With HSEsol, we obtain for CuP15 in P21, monoclinic a volume of the conventional unit cell of 1450 Å³ and a number of atoms in the cell of 64.
With MACE-MPA-0 (machine-learned potential), we obtain for Ru2In3Pb in Pmmm, orthorhombic a volume of the conventional unit cell of 134.0 Å³ and a number of formula units Z of 1.
With DFT-r2SCAN, we obtain for YTa3O9 in P21/m, monoclinic a volume of the conventional unit cell (26 atoms) of 321.9 Å³.
With DFT-r2SCAN, we obtain for Sc3TaOs4 in Im-3m a volume of the conventional unit cell of 258.9 Å³ and a number of atoms in the cell of 16.
Calculations on Ge3Si in P-4m2, tetragonal with rVV10 yield a volume of the conventional unit cell of 92.94 Å³, a number of formula units Z of 1 and a volume per atom of 23.23 Å³.
With CHGNet 0.3.0 (machine-learned potential), we obtain for GdSbO4 in P2/c, monoclinic a volume of the conventional unit cell (12 atoms) of 164.9 Å³.
With DFT-r2SCAN, we obtain for Ba2SrMoO6 in R3, rhombohedral a volume of the conventional unit cell (hexagonal axes, 30 atoms) of 501.9 Å³.
Calculations on purple plague (AuAl2) in Fm-3m with DFT-r2SCAN yield a volume of the conventional unit cell (Z = 4) of 216.5 Å³.
With PET-OMat-S (machine-learned potential), we obtain for Ta6Nb in R-3, rhombohedral a volume of the conventional unit cell (hexagonal axes, Z = 3) of 383.6 Å³.
Calculations on NbWMo2 in Imm2, orthorhombic with r2SCAN+SOC yield a volume of the conventional unit cell (8 atoms) of 129.7 Å³.
Calculations on 2H-WSe2 in P63/mmc, hexagonal with PET-OMat-S+D3(BJ) (machine-learned potential) yield a volume of the conventional unit cell (Z = 2) of 120.0 Å³.
Calculations on Al2S2Te in I41md, tetragonal with r2SCAN0 yield a volume of the conventional unit cell of 506.4 Å³ and a number of atoms in the cell of 20.
Calculations on HfSnS3Te in P3m1, trigonal with vdW-DF2 yield a volume of the conventional unit cell of 168.5 Å³ and a number of formula units Z of 1.
With DFT-r2SCAN, we obtain for Sc3Ir2 in I4/mmm, tetragonal a volume of the conventional unit cell of 189.6 Å³ and a number of atoms in the cell of 10.
Calculations on BaNi2Ga2 in I4/mmm, tetragonal with DFT-PBEsol yield a volume of the conventional unit cell of 183.6 Å³ and a number of formula units Z of 2.
Calculations on NaBaP in P-62m, hexagonal with r2SCAN+SOC yield a volume of the conventional unit cell of 256.2 Å³ and a number of atoms in the cell of 9.
With DFT-r2SCAN, we obtain for K2CdThO4 in P2/m, monoclinic a volume of the conventional unit cell (Z = 1) of 134.8 Å³ and a volume per atom of 16.85 Å³.
With DFT-PBEsol, we obtain for VRhCo4 in F-43m (remark: doubtful) a volume of the conventional unit cell (Z = 4) of 274.8 Å³ and a volume per atom of 11.45 Å³.
With DFT-HSE06, we obtain for Cs2AgBiBr6 in Fm-3m, cubic a volume of the conventional unit cell (40 atoms) of 1487 Å³ and a volume per atom of 37.17 Å³.
With DFT-PBEsol, we obtain for Cu2MnSiS3Se in Cm, monoclinic a volume of the conventional unit cell of 296.8 Å³, a number of formula units Z of 2 and a volume per atom of 18.55 Å³.
Calculations on C10H10FNO3S in P-1, triclinic with r2SCAN+rVV10 yield a volume of the conventional unit cell of 506.0 Å³ and a number of formula units Z of 2.
Calculations on Sr5AgZn4 in P4/mmm, tetragonal with DFT-r2SCAN yield a volume of the conventional unit cell (10 atoms) of 293.8 Å³ and a volume per atom of 29.38 Å³.
Calculations on TaW3Ni2 in Fmm2 with DFT-HSE06 yield a volume of the conventional unit cell of 342.2 Å³ and a number of atoms in the cell of 24.
With DFT-r2SCAN, we obtain for ScNi2Ge2 in I4/mmm a volume of the conventional unit cell (10 atoms) of 148.6 Å³ and a volume per atom of 14.86 Å³.
With r2SCAN+rVV10, we obtain for Au2MoO4(CO2) in I4/mcm, tetragonal a volume of the conventional unit cell (Z = 4) of 615.6 Å³ and a volume per atom of 15.39 Å³.
Calculations on Al3SbTe3 in Cm with r2SCAN+rVV10 yield a volume of the conventional unit cell of 446.6 Å³ and a number of atoms in the cell of 14.
Calculations on cubic perovskite RbZnF3 with DFT-PBE yield a volume of the conventional unit cell of 74.05 Å³ and a number of atoms in the cell of 5.
Calculations on C15H19IN2O2S in P-1, triclinic with r2SCAN+rVV10 yield a volume of the conventional unit cell of 806.4 Å³, a number of atoms in the cell of 80 and a volume per atom of 10.08 Å³.
Calculations on Cd4ZnO5 in I4/mmm, tetragonal with MACE-MPA-0 (machine-learned potential) yield a volume of the conventional unit cell of 259.9 Å³ and a number of atoms in the cell of 20.
With DFT (LDA), we obtain for Y2SbSe in R-3m, rhombohedral a volume of the conventional unit cell (hexagonal axes) of 300.4 Å³, a number of formula units Z of 3 and a volume per atom of 25.03 Å³.
With r2SCAN+rVV10, we obtain for KAgCl2 in Pmn21, orthorhombic a volume of the conventional unit cell (8 atoms) of 201.1 Å³.
With MACE-MPA-0 (machine-learned potential), we obtain for ZnRh2Ga in Fm-3m, cubic a volume of the conventional unit cell of 221.4 Å³ and a number of atoms in the cell of 16.